{"formula": "potassium silver copper chloride (K2AgCuCl6)", "sg": "C2/m, no. 12", "xc": "r2SCAN+rVV10", "cell volume (Z = 2) [Å³]": 470.2}
{"formula": "CsKLaBiSe4", "sg": "P2/m", "xc": "mBEEF", "volume of the unit cell [Å³]": 274.0, "number of atoms in the cell": 8}
{"formula": "NaInF2Cl2", "sg": "P4/mmm", "xc": "PET-MAD-S 1.6 (machine-learned potential)", "unit cell volume (6 atoms) [Å³]": 137.1}
{"formula": "K2GeAs2", "sg": "Ibam, no. 72", "xc": "PBEsol", "conventional cell volume (Z = 4) [Å³]": 605.0}
{"formula": "tin vanadium sulfide (SnVS4)", "sg": "P-3m1, no. 164", "xc": "LDA", "cell volume (6 atoms) [Å³]": 113.1}
{"formula": "TiZr2SiO8", "sg": "C2/m", "xc": "rigid-ion Morse (force field)", "volume of the unit cell (24 atoms) [Å³]": 265.2}
{"formula": "ZnB2O4", "sg": "Pc, no. 7", "xc": "r2SCAN", "volume of the unit cell [Å³]": 117.2, "number of atoms in the cell": 14}
{"formula": "Ruddlesden-Popper SnBa2O4", "sg": "I4/mmm, no. 139", "xc": "PBEsol", "unit cell volume (Z = 2) [Å³]": 227.0, "volume per atom [Å³]": 16.22}
{"formula": "Sc3FeRh4", "sg": "P4/mmm", "xc": "r2SCAN", "unit cell volume [Å³]": 125.9, "number of atoms in the cell": 8, "volume per atom [Å³]": 15.74}
{"formula": "cubic Sc2O3", "sg": "Ia-3, no. 206", "xc": "PBE+D3", "unit cell volume (80 atoms) [Å³]": 949.6}
{"formula": "In3BAs4", "sg": "Pmm2, no. 25", "xc": "r2SCAN", "conventional cell volume (Z = 1) [Å³]": 193.8}
{"formula": "BiAgCs2Br6 double perovskite", "xc": "r2SCAN", "unit cell volume (40 atoms) [Å³]": 1461, "volume per atom [Å³]": 36.52}
{"formula": "Ru-Co-Rh compound Ru3Co2Rh3", "sg": "Pmm2, no. 25", "xc": "MACE-MPA-0 (machine-learned potential)", "volume of the conventional unit cell (Z = 1) [Å³]": 106.4}
{"formula": "Bi2Rb3Br3Cl6", "sg": "P321, no. 150", "xc": "r2SCAN+rVV10", "volume of the conventional unit cell (Z = 1) [Å³]": 483.1}
{"formula": "orthorhombic-I ZrO2", "sg": "Pbca, no. 61", "xc": "r2SCAN+rVV10", "unit-cell volume [Å³]": 269.3, "number of atoms in the cell": 24, "volume per atom [Å³]": 11.22}
{"formula": "Ta2Zr3C5", "sg": "P-6m2", "xc": "PBEsol", "unit cell volume [Å³]": 123.8, "number of atoms in the cell": 10}
{"formula": "C16H12ClNOS", "sg": "P-1, no. 2", "xc": "r2SCAN+rVV10", "unit cell volume (64 atoms) [Å³]": 677.1, "volume per atom [Å³]": 10.58}
{"formula": "LiHSe", "sg": "Ama2, no. 40", "xc": "PET-OMAD-S (machine-learned potential)", "remark": "doubtful: it relaxed to a cell whose proportions differ from the given one's by over 8%", "unit cell volume (12 atoms) [Å³]": 209.3}
{"formula": "copper aluminum oxide (CuAl5O9)", "sg": "P-3, no. 147", "xc": "HSE06", "conventional cell volume [Å³]": 258.3, "number of formula units Z": 2}
{"formula": "Nb3TaAs2P2", "sg": "Pmm2, no. 25", "xc": "PET-OMAD-S (machine-learned potential)", "volume of the conventional unit cell [Å³]": 131.0, "number of atoms in the cell": 8}
{"formula": "Li8TeS3", "sg": "Pm-3m", "xc": "PBEsol", "unit cell volume [Å³]": 201.5, "number of formula units Z": 1}
{"formula": "vanadium hafnium niobium oxide (VHf2NbO8)", "sg": "I-4, no. 82", "xc": "PBEsol", "volume of the unit cell [Å³]": 254.2, "number of atoms in the cell": 24}
{"formula": "CuPt-ordered InGaAs2", "sg": "R3m", "xc": "r2SCAN+rVV10", "volume of the unit cell (hexagonal axes) [Å³]": 304.4, "number of formula units Z": 3}
{"formula": "AlB2-type YB2", "xc": "PBEsol", "volume of the conventional unit cell (Z = 1) [Å³]": 35.47}
{"formula": "Zr3HfCN2", "sg": "Imm2, no. 44", "xc": "MACE-MPA-0 (machine-learned potential)", "volume of the unit cell [Å³]": 196.2, "number of atoms in the cell": 14, "volume per atom [Å³]": 14.01}
{"formula": "Ta-V-Cu compound Ta2V3Cu", "sg": "R-3m, no. 166", "xc": "LDA", "unit cell volume (hexagonal axes, 18 atoms) [Å³]": 249.2}
{"formula": "Mn7Co", "sg": "Cmmm", "xc": "MACE-MPA-0 (machine-learned potential)", "unit-cell volume (16 atoms) [Å³]": 178.1}
{"formula": "Ta2GeC", "sg": "R3m", "xc": "r2SCAN", "conventional cell volume (hexagonal axes, 12 atoms) [Å³]": 169.1}
{"formula": "AgSc5SeS7", "sg": "R3m, no. 160", "xc": "PBEsol", "volume of the conventional unit cell (hexagonal axes, Z = 3) [Å³]": 913.9, "volume per atom [Å³]": 21.76}
{"formula": "UCm4O10", "sg": "I4/m, no. 87", "xc": "r2SCAN", "unit cell volume (30 atoms) [Å³]": 397.2}
{"formula": "hafnium titanium vanadium nitride (Hf2TiVN4)", "sg": "P4mm, no. 99", "xc": "r2SCAN", "volume of the conventional unit cell (8 atoms) [Å³]": 84.19}
{"formula": "Sn3Te", "sg": "P4/mmm", "xc": "r2SCAN", "cell volume V (Z = 1) [Å³]": 120.2}